compound  space group  functional  result
ordered Sc₀.₄In₀.₆N  No. 44  PET-OMat-S (machine-learned potential)  unit cell volume 310.0 Å³; number of atoms in the cell 20; volume per atom 15.50 Å³
BiOF  No. 166  PBEsol+D3(BJ)  unit cell volume (hexagonal axes, 18 atoms) 272.5 Å³
ordered Mg₀.₈Cd₀.₂O  No. 87  r²SCAN  unit cell volume 203.2 Å³; number of atoms in the cell 20
Ti4AlN2  Cmcm  r²SCAN  unit cell volume 350.3 Å³; number of formula units Z 4
NbW₃S₄Se₄  No. 187  rev-vdW-DF2  unit cell volume (Z = 1) 233.9 Å³
ordered PdTe₀.₅Se₀.₅S  No. 7  PBEsol  unit cell volume (12 atoms) 253.1 Å³
La₆Au₂CO  No. 14  r²SCAN  unit cell volume (Z = 2) 523.2 Å³
Li₂ZnGeO₄  No. 7  r²SCAN  unit cell volume (16 atoms) 172.5 Å³; volume per atom 10.78 Å³
Eu₂H₂ICl  No. 99  r²SCAN  unit cell volume 132.8 Å³; number of atoms in the cell 6
ordered CsCd₀.₅Zn₀.₅F₃  No. 225  r²SCAN  unit cell volume 652.7 Å³; number of atoms in the cell 40
NbSi3C2Ge2  Cmm2  r²SCAN  unit cell volume 249.2 Å³; number of formula units Z 2
La3Pt2NiIn3  P-62m  r²SCAN  unit cell volume 211.1 Å³; number of formula units Z 1; volume per atom 23.45 Å³